Simulation summary

Au$_{4}$SnP$_{10}$ (R3m) by HSE06 with spin–orbit coupling -> undoped Seebeck coefficient at 300 K 1 μV K⁻¹, undoped Seebeck coefficient at 600 K -4 μV K⁻¹, undoped Seebeck coefficient at 900 K -13 μV K⁻¹
I4/mcm CoSn2(110) on Fm-3m Cu(111), fit 2 by r2SCAN+rVV10 -> work of separation 2.03 J m⁻², shortest film–substrate distance 2.50 Å, work function of CoSn$_{2}$ minus that of Cu -0.396 eV
Rh$_{2}$In$_{2}$Sn (P-3m1) by r2SCAN meta-GGA -> Rh–Sn nearest-neighbor distance 2.69 Å, Rh–In nearest-neighbor distance 2.76 Å
CaAu$_{2}$AlS$_{4}$ (I-42m) by DFT (PBEsol) -> frequency of the lowest Γ-point optical mode (negative values denote imaginary frequencies) -47.06 cm^-1
Ti4CuSe8 (I-4m2) by r2SCAN meta-GGA -> DOS within ~0.4 eV of E$_{F}$ 0.521 states/eV per atom
BaZnSn (P6$_{3}$/mmc), holes in the valence band by r2SCAN with spin–orbit coupling (remark: The undoped crystal's own electrons and holes change the coefficient by 10 μV/K or more up to 10²⁰ per cm³ at 300 K, up to 10²⁰ at 600 K and up to 10²¹ at 900 K, and the second set's often at heavier doping and lower temperature too. Those values, of which some even have their sign reversed, hang on the overlap, and on giving electrons and holes the same relaxation time. r2SCAN can close a real gap) -> 600 K Seebeck coefficient when doped to 1e+19 carriers per cubic centimeter -9 μV K⁻¹, 600 K Seebeck coefficient when doped to 1e+20 carriers per cubic centimeter -6 μV K⁻¹, 600 K Seebeck coefficient when doped to 1e+21 carriers per cubic centimeter 28 μV K⁻¹
Ca$_{2}$OsInO$_{6}$ (P2$_{1}$/c), neutral Ca-on-In antisite (CaIn), 40-atom cell by r2SCAN meta-GGA (remark: not the ground state) -> mean outward NN displacement Δr around the defect 0.085 Å, maximum host-atom displacement 0.096 Å
Nb$_{3}$Se$_{2}$S$_{4}$ (P3m1) by HSE06 hybrid DFT -> max abs(m) in Nb atomic spheres 0.58 μB
InGaAl2N4 (R-3m) by DFT (PBEsol) -> frequency of the lowest Γ-point optical mode (negative values denote imaginary frequencies) 104.8 cm^-1, average lattice thermal conductivity at 300 K 9.952 W m-1 K-1, lattice thermal conductivity perpendicular to the c axis at 300 K 11.07 W m-1 K-1, lattice thermal conductivity parallel to c (300 K) 7.714 W m-1 K-1, isotropic average of the lattice thermal conductivity tensor at 300 K in the absence of isotopic disorder 9.980 W m-1 K-1
W3MoTe8 (P-6m2) by r2SCAN+rVV10 shifted to the HSE06 gap -> RI at 589 nm (polarization ⊥ c) 4.97, index of refraction along c at a wavelength of 589 nm 3.87
La$_{3}$BiO$_{6}$ (C2/c) by HSE06 hybrid DFT -> calculated minimum direct band gap 3.71 eV, calculated band gap with SOC 3.65 eV, density 6.27 g/cm^3, E$_{compound}$ − E$_{competing}$ phases 25 meV/atom
MoO$_{3}$(100) grown on CuAlTe$_{2}$(001) by r2SCAN+rVV10 -> work of separation 0.130 J m⁻², shortest film–substrate distance 3.13 Å, interface dipole barrier 1.45 eV